First-principles data

Rb2CuBr4 (P4/mmm) by r2SCAN+U+rVV10 → energy of formation -1.3 eV/atom
AgTlTe (P-6m2, no. 187) by vdW-DF3-opt2 (remark: doubtful: it includes the strain energy of another functional's geometry) → energy of formation -0.1 eV/atom; vs experimental value: AgTlTe (Pnma): formation enthalpy = -62.8 kJ/mol (298 K, EMF)
MoIr3Mn2 (C2/m, no. 12) by MACE-MPA-0 (machine-learned potential) (remark: not the ground state) → energy of formation -0.1 eV/atom
In5AlN3P3 (P3m1) by DFT (LDA) → energy of formation -0.2 eV/atom